* hexagonal NdBeSi [P63/mmc, hexagonal]: DFT-PBE formation energy -0.59 eV/atom